DFT results

Within r²SCAN with HSE06 band edges, a F dopant on an O site in M-fergusonite NbLuO$_4$ (crystallographic site 8f, atomic coordinates (0.17, 0.29, 0.66)) (remark: further charges may be stable) is found to have a ZPL (h⁺ capture at q = 0) of 4.03 eV, an E$_{rel}$ (h⁺ capture at q = 0) of 0.86 eV, a mean phonon energy E$_{ph}$ for capture of a hole by the 0 charge state of 77 meV, a lower bound to the Huang-Rhys S factor for hole capture at a centre in charge state 0 of 11.1, a crossing-point barrier for nonradiative multiphonon hole capture by the center in charge state 0 of 2.94 eV and a free-to-bound emission peak (radiative hole capture, initial q = 0) of 3.17 eV. Within r²SCAN+rVV10 with HSE06 band edges, Sb on Te's site in BaTe2 (I4/mcm) is found to have a ZPL of the conduction-band-to-defect transition (initial charge state 0) of 0.91 eV, a relaxation energy for electron capture in charge state 0 of 0.29 eV, a mean phonon energy of the q → q − 1 electron-capture transition with q = 0 of 12 meV, a lower bound on the HR factor for electron capture at charge 0 of 24.3, a classical activation energy for non-radiative electron capture by a centre of charge 0 of 0.32 eV and a peak photon energy emitted if electron capture by the 0 charge state is radiative of 0.61 eV. A Cu dopant on a C site in orthorhombic Si$_2$CN$_4$ (No. 41) was studied in r²SCAN with HSE06 band edges, where its ZPL of the conduction-band-to-defect transition (initial charge state 0) equals 3.59 eV, its mean phonon energy of the q → q − 1 electron-capture transition with q = 0 equals 67 meV and its photoluminescence linewidth at 300 K for recombination of a conduction-band electron with the defect in charge state 0 equals 0.64 eV. Within r²SCAN+rVV10 with HSE06 band edges, antisite Te on the Zn sublattice in defect chalcopyrite Al$_2$ZnTe$_4$ is found to have a ZPL (h⁺ capture at q = -1) of 1.49 eV, an E$_{rel}$ (h⁺ capture at q = -1) of 0.67 eV, a mean phonon energy E$_{ph}$ for capture of a hole by the -1 charge state of 13 meV, a crossing-point barrier for nonradiative multiphonon hole capture by the center in charge state -1 of 0.25 eV, a free-to-bound emission peak (radiative hole capture, initial q = -1) of 0.82 eV and a spectral width of the emission at T = 300 K (h⁺ capture, initial q = -1) of 0.44 eV. La on Si's site in 4H-SiC (P63mc) (site 2a at 0 0 0) was studied in DD-RSH-CAM, where its ZPL of the conduction-band-to-defect transition (initial charge state 0) equals 2.07 eV, its relaxation energy for electron capture in charge state 0 equals 0.46 eV, its mean phonon energy of the q → q − 1 electron-capture transition with q = 0 equals 69 meV, its lower bound on the HR factor for electron capture at charge 0 equals 6.7, its classical activation energy for non-radiative electron capture by a centre of charge 0 equals 1.42 eV and its peak photon energy emitted if electron capture by the 0 charge state is radiative equals 1.62 eV. A Ca dopant on a Sn site in rutile SnO$_2$ was studied in HSE, where its ZPL of the conduction-band-to-defect transition (initial charge state -1) equals 1.70 eV, its relaxation energy for electron capture in charge state -1 equals 1.30 eV, its mean phonon energy of the q → q − 1 electron-capture transition with q = -1 equals 49 meV, its lower bound on the HR factor for electron capture at charge -1 equals 26.8 and its classical activation energy for non-radiative electron capture by a centre of charge -1 equals 0.03 eV. A Si interstitial in orthorhombic Ca$_2$Si was studied in r²SCAN with HSE06 band edges, where its ZPL (h⁺ capture at q = 0) equals 0.41 eV, its E$_{rel}$ (h⁺ capture at q = 0) equals 0.12 eV, its free-to-bound emission peak (radiative hole capture, initial q = 0) equals 0.29 eV and its spectral width of the emission at T = 300 K (h⁺ capture, initial q = 0) equals 0.18 eV. Within r²SCAN with HSE06 band edges, a Li dopant on a Cd site in monoclinic Cd$_2$SO$_6$H$_2$ (No. 15) (remark: further charges may be stable) is found to have a ZPL of the conduction-band-to-defect transition (initial charge state 0) of 2.96 eV, a relaxation energy for electron capture in charge state 0 of 1.62 eV, a mean phonon energy of the q → q − 1 electron-capture transition with q = 0 of 84 meV, a classical activation energy for non-radiative electron capture by a centre of charge 0 of 0.28 eV, a peak photon energy emitted if electron capture by the 0 charge state is radiative of 1.34 eV and a photoluminescence linewidth at 300 K for recombination of a conduction-band electron with the defect in charge state 0 of 0.90 eV. Within r²SCAN with HSE06 band edges, a N dopant on an O site in carlfriesite (CaTe$_3$O$_8$) (crystallographic site 8f, atomic coordinates (0.1, 0.09, 0.41)) is found to have a ZPL of the conduction-band-to-defect transition (initial charge state 0) of 2.39 eV, a relaxation energy for electron capture in charge state 0 of 1.27 eV, a mean phonon energy of the q → q − 1 electron-capture transition with q = 0 of 48 meV, a lower bound on the HR factor for electron capture at charge 0 of 26.2, a classical activation energy for non-radiative electron capture by a centre of charge 0 of 0.25 eV and a peak photon energy emitted if electron capture by the 0 charge state is radiative of 1.12 eV. Within r²SCAN+rVV10 with HSE06 band edges, a Te interstitial in monoclinic Zn$_2$HgTe$_3$ (No. 9) is found to have a ZPL of the conduction-band-to-defect transition (initial charge state +1) of 1.16 eV, a relaxation energy for electron capture in charge state +1 of 0.24 eV, a mean phonon energy of the q → q − 1 electron-capture transition with q = +1 of 13 meV, a lower bound on the HR factor for electron capture at charge +1 of 18.4, a classical activation energy for non-radiative electron capture by a centre of charge +1 of 0.88 eV and a peak photon energy emitted if electron capture by the +1 charge state is radiative of 0.92 eV. Within r²SCAN with HSE06 band edges, a K dopant on a Ba site in orthorhombic BaCO$_3$ (No. 62) (remark: further charges may be stable) is found to have a ZPL of the conduction-band-to-defect transition (initial charge state 0) of 4.68 eV, a relaxation energy for electron capture in charge state 0 of 1.10 eV, a mean phonon energy of the q → q − 1 electron-capture transition with q = 0 of 65 meV, a lower bound on the HR factor for electron capture at charge 0 of 16.8, a classical activation energy for non-radiative electron capture by a centre of charge 0 of 2.92 eV and a peak photon energy emitted if electron capture by the 0 charge state is radiative of 3.58 eV. Within r²SCAN with HSE06 band edges, Fe on Hf's site in Hf2ON2 (P1) (site 1a at 0.04 0.25 0.78) (remark: further charges may be stable) is found to have a ZPL (h⁺ capture at q = -2) of 1.87 eV, an E$_{rel}$ (h⁺ capture at q = -2) of 0.76 eV, a mean phonon energy E$_{ph}$ for capture of a hole by the -2 charge state of 46 meV, a lower bound to the Huang-Rhys S factor for hole capture at a centre in charge state -2 of 16.7, a crossing-point barrier for nonradiative multiphonon hole capture by the center in charge state -2 of 0.40 eV and a free-to-bound emission peak (radiative hole capture, initial q = -2) of 1.11 eV. Within r²SCAN+rVV10 with HSE06 band edges, a Se vacancy in monoclinic AgRb$_2$As$_3$Se$_6$ (No. 14) (4e (0.25, 0.58, 0.96)) (remark: further charges may be stable) is found to have a ZPL of the conduction-band-to-defect transition (initial charge state +2) of 1.80 eV, a relaxation energy for electron capture in charge state +2 of 0.50 eV, a mean phonon energy of the q → q − 1 electron-capture transition with q = +2 of 15 meV, a lower bound on the HR factor for electron capture at charge +2 of 32.4, a classical activation energy for non-radiative electron capture by a centre of charge +2 of 0.85 eV and a peak photon energy emitted if electron capture by the +2 charge state is radiative of 1.30 eV. Within r²SCAN with HSE06 band edges, F on O's site in ferroelectric LiNbO3 (R3c) (remark: further charges may be stable) is found to have a ZPL (h⁺ capture at q = 0) of 4.29 eV, an E$_{rel}$ (h⁺ capture at q = 0) of 0.79 eV, a mean phonon energy E$_{ph}$ for capture of a hole by the 0 charge state of 88 meV, a lower bound to the Huang-Rhys S factor for hole capture at a centre in charge state 0 of 8.9, a crossing-point barrier for nonradiative multiphonon hole capture by the center in charge state 0 of 3.90 eV and a free-to-bound emission peak (radiative hole capture, initial q = 0) of 3.51 eV. An O dopant on a Sb site in rhombohedral AlZnSbTe (No. 160) was studied in r²SCAN+rVV10 with HSE06 band edges, where its ZPL (h⁺ capture at q = 0) equals 1.29 eV, its E$_{rel}$ (h⁺ capture at q = 0) equals 0.13 eV, its mean phonon energy E$_{ph}$ for capture of a hole by the 0 charge state equals 29 meV, its lower bound to the Huang-Rhys S factor for hole capture at a centre in charge state 0 equals 4.5, its crossing-point barrier for nonradiative multiphonon hole capture by the center in charge state 0 equals 2.60 eV and its free-to-bound emission peak (radiative hole capture, initial q = 0) equals 1.16 eV. Within r²SCAN with HSE06 band edges, interstitial O in YP5O14 (C2/c) is found to have a ZPL of the conduction-band-to-defect transition (initial charge state -1) of 4.62 eV, a relaxation energy for electron capture in charge state -1 of 2.40 eV, a peak photon energy emitted if electron capture by the -1 charge state is radiative of 2.22 eV and a photoluminescence linewidth at 300 K for recombination of a conduction-band electron with the defect in charge state -1 of 0.99 eV. A C dopant on a N site in orthorhombic antiperovskite Ca$_3$AsN was studied in r²SCAN with HSE06 band edges, where its ZPL (h⁺ capture at q = -1) equals 0.91 eV, its E$_{rel}$ (h⁺ capture at q = -1) equals 0.36 eV, its mean phonon energy E$_{ph}$ for capture of a hole by the -1 charge state equals 38 meV, its lower bound to the Huang-Rhys S factor for hole capture at a centre in charge state -1 equals 9.4, its crossing-point barrier for nonradiative multiphonon hole capture by the center in charge state -1 equals 0.21 eV and its free-to-bound emission peak (radiative hole capture, initial q = -1) equals 0.55 eV. Within r²SCAN+rVV10 with HSE06 band edges, a Si dopant on a Ga site in monoclinic Ga$_2$Cu$_2$Te$_3$S (No. 5) is found to have a ZPL (h⁺ capture at q = 0) of 1.26 eV, an E$_{rel}$ (h⁺ capture at q = 0) of 0.33 eV, a mean phonon energy E$_{ph}$ for capture of a hole by the 0 charge state of 22 meV, a lower bound to the Huang-Rhys S factor for hole capture at a centre in charge state 0 of 15.2, a crossing-point barrier for nonradiative multiphonon hole capture by the center in charge state 0 of 0.65 eV and a free-to-bound emission peak (radiative hole capture, initial q = 0) of 0.93 eV. Within r²SCAN with HSE06 band edges, a P dopant on a Si site in monoclinic TiSi$_2$O$_6$ (No. 15) is found to have a ZPL (h⁺ capture at q = 0) of 4.22 eV, an E$_{rel}$ (h⁺ capture at q = 0) of 0.55 eV, a mean phonon energy E$_{ph}$ for capture of a hole by the 0 charge state of 99 meV, a lower bound to the Huang-Rhys S factor for hole capture at a centre in charge state 0 of 5.6, a crossing-point barrier for nonradiative multiphonon hole capture by the center in charge state 0 of 6.09 eV and a free-to-bound emission peak (radiative hole capture, initial q = 0) of 3.67 eV. Within DD-RSH-CAM, an O vacancy in orthorhombic WO$_3$ (No. 57) (Wyckoff 4d, x = 0.5, y = 0.74, z = 0.25) (remark: further charges may be stable; The perfect crystal gains by a distortion that a defect or a carrier set off in another calculation, so it is probably unstable at 0 K, and these numbers are for the undistorted form) is found to have a ZPL (h⁺ capture at q = +1) of 3.40 eV, an E$_{rel}$ (h⁺ capture at q = +1) of 0.38 eV, a mean phonon energy E$_{ph}$ for capture of a hole by the +1 charge state of 98 meV, a lower bound to the Huang-Rhys S factor for hole capture at a centre in charge state +1 of 3.9, a crossing-point barrier for nonradiative multiphonon hole capture by the center in charge state +1 of 6.05 eV and a free-to-bound emission peak (radiative hole capture, initial q = +1) of 3.02 eV. Within r²SCAN with HSE06 band edges, N on S's site in Ga2S3 (Imm2) (site 4d at 0 0.33 0.24) (remark: further charges may be stable) is found to have a ZPL of the conduction-band-to-defect transition (initial charge state 0) of 1.94 eV, a relaxation energy for electron capture in charge state 0 of 0.70 eV, a mean phonon energy of the q → q − 1 electron-capture transition with q = 0 of 31 meV, a lower bound on the HR factor for electron capture at charge 0 of 22.4, a classical activation energy for non-radiative electron capture by a centre of charge 0 of 0.55 eV and a peak photon energy emitted if electron capture by the 0 charge state is radiative of 1.24 eV. A W vacancy in monoclinic W$_2$Sr$_3$O$_9$ (No. 15) was studied in r²SCAN with HSE06 band edges (remark: further charges may be stable), where its ZPL (h⁺ capture at q = -2) equals 2.60 eV, its E$_{rel}$ (h⁺ capture at q = -2) equals 1.26 eV, its mean phonon energy E$_{ph}$ for capture of a hole by the -2 charge state equals 69 meV, its lower bound to the Huang-Rhys S factor for hole capture at a centre in charge state -2 equals 18.4, its crossing-point barrier for nonradiative multiphonon hole capture by the center in charge state -2 equals 0.36 eV and its free-to-bound emission peak (radiative hole capture, initial q = -2) equals 1.34 eV. Within r²SCAN with HSE06 band edges, an O dopant on a N site in rhombohedral Y$_2$C$_3$N$_6$ (No. 167) is found to have a ZPL (h⁺ capture at q = -1) of 2.98 eV and a crossing-point barrier for nonradiative multiphonon hole capture by the center in charge state -1 of 0.04 eV. A Cl dopant on an O site in anhydrite II (CaSO$_4$) (8g (0.17, 0.51, 0.25)) was studied in r²SCAN with HSE06 band edges, where its ZPL of the conduction-band-to-defect transition (initial charge state 0) equals 4.17 eV, its relaxation energy for electron capture in charge state 0 equals 2.10 eV, its mean phonon energy of the q → q − 1 electron-capture transition with q = 0 equals 66 meV, its lower bound on the HR factor for electron capture at charge 0 equals 32.1, its classical activation energy for non-radiative electron capture by a centre of charge 0 equals 0.51 eV and its peak photon energy emitted if electron capture by the 0 charge state is radiative equals 2.07 eV.